According to r2SCAN meta-GGA, KAlSiS4 (space group P4/nbm) has a cell volume of 370.4 Å³ and a number of atoms in the cell of 14.
According to PET-MAD-S 1.6 (machine-learned potential), gold (Au) (space group R-3m) has a unit-cell volume (hexagonal axes, 9 atoms) of 160.7 Å³.
At the r2SCAN meta-GGA level, Ba2O(O2) (space group P4mm) shows a volume of the conventional unit cell (5 atoms) of 96.75 Å³.
According to SevenNet-0 (machine-learned potential), orthorhombic NiGe (space group Pnma) has a unit cell volume (Z = 4) of 109.2 Å³ and a volume per atom of 13.64 Å³.